Simulation summary

CuHgAlTe3 (P2221) by HSE06 -> calculated least direct gap 1.17 eV, density 6.20 g/cm³, energy above competing phases 13 meV/atom
Cs2PdI2Cl2 (Pmm2) by HSE06 -> calculated least direct gap 2.44 eV, calculated band gap with spin-orbit coupling 2.05 eV, calculated least direct gap with spin-orbit coupling 2.30 eV
Y3Ti4O12 (yttrium titanium oxide) (Pnma) by HSE06 -> calculated least direct gap 1.59 eV
SrGeO4H2 (I-42d) by r²SCAN -> calculated least direct gap 5.07 eV